Simulation summary

Compound; Space group; experiment; Theory; Remark; Result
trigonal ordered Ba₀.₅Sr₀.₅Fe₂O₄; P312, trigonal; -; r²SCAN+U; -; "maximum local moment m_max 3.64 μ_B; volume magnetization μ0M 0.00 T; energy of the lowest non-ferromagnetic order relative to the ferromagnetic state -360 meV per magnetic atom"
monoclinic FeAsSe; P2/m, monoclinic; -; r2SCAN meta-GGA; -; "maximum local moment m_max 1.10 μ_B; volume magnetization μ0M 0.00 T; magnitude of the spin polarisation of the Fermi-level density of states 19 %; energy of the lowest non-ferromagnetic order relative to the ferromagnetic state -31 meV per magnetic atom"
monoclinic MoCs₂ICl₅; C2/m, monoclinic; -; r²SCAN+U+rVV10; -; "maximum local moment m_max 2.03 μ_B; volume magnetization μ0M 0.00 T; energy of the lowest non-ferromagnetic order relative to the ferromagnetic state -7 meV per magnetic atom"
orthorhombic Co₄ZnSiO₈; Imm2, orthorhombic; -; r²SCAN+U; -; "maximum local moment m_max 2.54 μ_B; volume magnetization μ0M 0.00 T; energy of the lowest non-ferromagnetic order relative to the ferromagnetic state -10.5 meV per magnetic atom"
monoclinic intermetallic Nb₂V₃Ga; Cm, monoclinic; -; r2SCAN meta-GGA; the magnetic order is undecided; "maximum local moment m_max 0.46 μ_B; volume magnetization μ0M 0.00 T; magnitude of the spin polarisation of the Fermi-level density of states 0.0 %; energy of the lowest non-ferromagnetic order relative to the ferromagnetic state -3 meV per magnetic atom"
hexagonal manganese copper tin antimonide Mn₄CuSn₂Sb₂; P6̄m2, hexagonal; -; r2SCAN meta-GGA; -; "maximum local moment m_max 3.92 μ_B; volume magnetization μ0M 0.00 T; magnitude of the spin polarisation of the Fermi-level density of states 0.0 %; energy of the lowest non-ferromagnetic order relative to the ferromagnetic state -18 meV per magnetic atom"
tetragonal calcium copper iron nitride Ca₃Cu₂FeN₄; P4̄m2, tetragonal; -; DFT (PBEsol); -; "maximum local moment m_max 1.36 μ_B; volume magnetization μ0M 0.00 T; magnitude of the spin polarisation of the Fermi-level density of states 0.0 %; energy of the lowest non-ferromagnetic order relative to the ferromagnetic state -92 meV per magnetic atom"
LiV2O4; Imma; -; r²SCAN+U; -; "maximum local moment m_max 1.38 μ_B; volume magnetization μ0M 0.50 T; energy of the lowest non-ferromagnetic order relative to the ferromagnetic state 6.1 meV per magnetic atom"
CrTi3N4; Pm-3m; -; r2SCAN meta-GGA; -; "maximum local moment m_max 2.29 μ_B; volume magnetization μ0M 0.37 T; magnitude of the spin polarisation of the Fermi-level density of states 5 %; energy of the lowest non-ferromagnetic order relative to the ferromagnetic state 34 meV per magnetic atom"
tetragonal intermetallic Sc₂Cu; I4/mcm, tetragonal; -; r2SCAN meta-GGA; -; "maximum local moment m_max 0.31 μ_B; volume magnetization μ0M 0.25 T; magnitude of the spin polarisation of the Fermi-level density of states 15 %; energy of the lowest non-ferromagnetic order relative to the ferromagnetic state 33 meV per magnetic atom"
rhombohedral cobalt manganese iron oxide CoMnFe₂O₆; R3, rhombohedral; -; r²SCAN+U; -; "maximum local moment m_max 3.90 μ_B; volume magnetization μ0M 0.00 T; energy of the lowest non-ferromagnetic order relative to the ferromagnetic state -112 meV per magnetic atom"
triclinic sodium strontium manganese oxide Na₃SrMnO₅; P1, triclinic; -; r2SCAN meta-GGA; -; "maximum local moment m_max 1.64 μ_B; volume magnetization μ0M 0.00 T; energy of the lowest non-ferromagnetic order relative to the ferromagnetic state -1 meV per magnetic atom"
Ni2FeCr3O8; R3m; NiFe0.5Cr1.5O4 (alloy): saturation moment per atom = 0.071 μB (per formula unit, saturation at 0 K, magnetization); r²SCAN+U; -; "maximum local moment m_max 3.75 μ_B; volume magnetization μ0M 0.32 T; energy of the lowest non-ferromagnetic order relative to the ferromagnetic state -97 meV per magnetic atom"
orthorhombic intermetallic Ba₂In; Pnma, orthorhombic; -; r2SCAN meta-GGA; the magnetic order is undecided; "maximum local moment m_max 0.14 μ_B; volume magnetization μ0M 0.04 T; magnitude of the spin polarisation of the Fermi-level density of states 17 %"
Cu3FeSnS5; C222; -; r2SCAN meta-GGA; -; "maximum local moment m_max 3.40 μ_B; volume magnetization μ0M 0.00 T; energy of the lowest non-ferromagnetic order relative to the ferromagnetic state -362 meV per magnetic atom"
monoclinic ordered FeGe₀.₅Si₀.₅; P2₁, monoclinic; FeGe0.5Si0.5 (alloy, cubic FeSi type, P213): saturation moment per atom = 0.1 μB (polycrystal, 5 K, spontaneous moment, SQUID magnetometry); r2SCAN meta-GGA; -; "maximum local moment m_max 1.80 μ_B; volume magnetization μ0M 0.00 T; magnitude of the spin polarisation of the Fermi-level density of states 0.0 %; energy of the lowest non-ferromagnetic order relative to the ferromagnetic state -27 meV per magnetic atom"